Calculations on rhombohedral KPrTe<sub>2</sub>(10-14) covered by tetragonal SrNb<sub>4</sub>O<sub>6</sub>(001) with r2SCAN+rVV10 with HSE06 band edges (remark: this method failed a lab check: a barrier's change between two metals on one substrate; 4f levels left out) yield an electron barrier of 0.914 eV and a hole barrier of 0.687 eV.
Calculations on tetragonal SnO(001) covered by orthorhombic HfSi<sub>2</sub>(010) with r2SCAN+rVV10 with HSE06 band edges (remark: this method failed a lab check: a barrier's change between two metals on one substrate) yield an electron barrier of -0.28 eV and a hole barrier of 0.52 eV.